Computed values

| crystal | case | functional | remark | result |
|---|---|---|---|---|
| a-ZrO2 | C interstitial defect | HSE06 hybrid DFT | this method missed its lab check; a learned potential made the glass | standard deviation over sites of the vertical level above valence band (charge +3 to +4) 0.95 eV; standard deviation over sites of the vertical level above valence band (charge +3 to +2) 0.33 eV; standard deviation over sites of the vertical level above valence band (charge +1 to +2) 0.70 eV; standard deviation over sites of the vertical level above valence band (charge +1 to 0) 0.39 eV; standard deviation over sites of the vertical level above valence band (charge 0 to +1) 0.54 eV; standard deviation over sites of the vertical level above valence band (charge -1 to 0) 0.34 eV |
| a-HfSiO4 | Ba substitutional on Hf | HSE06 hybrid DFT | this method missed its lab check; a learned potential made the glass | standard deviation over sites of the vertical level above valence band (charge -1 to -2) 0.21 eV |
| a-Al3NO3 | interstitial N | HSE06 hybrid DFT | this method missed its lab check in oxides; a learned potential made the glass; often inside a band | standard deviation over sites of the vertical level above valence band (charge -2 to -3) 0.44 eV |
| amorphous SnO2 | O vacancy | HSE06 hybrid DFT | this method missed its lab check; a learned potential made the glass | standard deviation over sites of the vertical level above valence band (charge 0 to +1) 0.36 eV |
| a-AlN | Ni substitutional on Al | HSE06 hybrid DFT | this method missed its lab check in oxides; a learned potential made the glass; only 3 of 6 sites gave a value | standard deviation over sites of the vertical level above valence band (charge -1 to 0) 0.24 eV |